DFT results

With rev-vdW-DF2, we obtain for Ge4 S1 Se2 Te1 (Pm, No. 6) a unit cell volume of 193.0 Å³ and a number of formula units Z of 1.